Crystal	Symmetry	Functional	Result
Hf4 Sn5 Zn2	P2/m, #10	HISS	unit cell volume (Z = 1) 231.8 Å³
Au2 Ba1 Cu3	P6/mmm, #191	r2SCAN+SOC	unit cell volume 114.0 Å³; number of formula units Z 1
Be1 Se4 Zn3	P-43m, #215	HSE06+D3	unit cell volume 164.9 Å³; number of atoms in the cell 8; volume per atom 20.61 Å³
tetragonal SrC₂	-	OFR2	unit cell volume (Z = 2) 111.2 Å³
Ag2 Ru5	I4/mmm, #139	r²SCAN	unit cell volume 204.1 Å³; number of atoms in the cell 14
Ge1 Ni1	Pm-3m, #221	PET-OMat-S (machine-learned potential)	unit cell volume (2 atoms) 26.23 Å³
N6 Ti1 Zr5	P-3m1, #164	GGA-PBEsol	unit cell volume 136.6 Å³; number of formula units Z 1
Y4Rh3Pd	P4/mmm	r2SCAN+SOC	unit cell volume (8 atoms) 162.3 Å³
B2 Ba3 Ni7	R-3m, #166	r²SCAN	unit cell volume (hexagonal axes) 562.3 Å³; number of formula units Z 3
Lu2InGaSe6	P-6m2	PET-OMAD-S+D3(BJ) (machine-learned potential)	unit cell volume 254.2 Å³; number of formula units Z 1; volume per atom 25.42 Å³
Cu3Au-type VIr₃	-	HSE	unit cell volume (Z = 1) 54.45 Å³
Ni3 Ru1 Si2	Pmc2₁, #26	r²SCAN	unit cell volume (12 atoms) 137.3 Å³; volume per atom 11.44 Å³
Na1 Sb1 Se2	R3m, #160	r2SCAN-L	unit cell volume (hexagonal axes) 314.5 Å³; number of atoms in the cell 12
zinc-blende AlP	F-43m	GGA-PBE	unit cell volume 168.6 Å³; number of formula units Z 4; volume per atom 21.08 Å³
Ce1 Mg1 Sn2	I-42m, #121	MACE-MPA-0 (machine-learned potential)	unit cell volume 845.4 Å³; number of formula units Z 8
hexagonal InFeO₃	P6₃/mmc, #194	PW91	unit cell volume (10 atoms) 122.9 Å³